formula; symmetry; system; theory; result
trigonal SrMg2N2; P-3m1; -; LDA; computed band gap 1.91 eV
cubic TiMn2Be; Fm-3m; -; r²SCAN; "density ρ 5.66 g/cc; crystal binding energy relative to isolated atoms 3.78 eV/atom; N(EF) 0.58 per eV per atom"
cubic SnF3; Pm-3m; -; GGA-PBE; computed band gap 0.00 eV
ScInAlN3; P3m1; +3% uniaxial strain along [0001]; GGA-PBEsol; "length of lattice vector a 3.104 Å; lattice constant c 7.829 Å; density ρ 5.816 g/cc; ⟨dNN⟩ 2.182 Å; shortest In–X distance (X in the first shell) 2.289 Å; longest In bond length in the first coordination shell 2.325 Å"
tetragonal Al2AsSb; P-4m2; (001)-plane biaxial strain: +2%; rSCAN; "strain energy per atom 6.340 meV/atom; average in-plane stress (tensile positive) 1.918 GPa"
monoclinic Mg5ZnO6; C2/m; neutral Mg vacancy defect (v(Mg)) (site 1 of 3), 24-atom simulation cell; PBE0; "computed ε(lowest unoccupied) − ε(highest occupied) 0.000 eV; total spin moment ms of the cell 2 μ_B; maximum local spin moment 0.329 μ_B"
monoclinic Ta8Ni8GeSi7; Pm; -; r2SCAN, Reuss's bound at 300 K; r2SCAN-calculated K_Reuss at 300 K 226.6 GPa
α-BaZr(PO4)2; C2/m; -; r²SCAN; mean atomic volume 15.0 Å³ per atom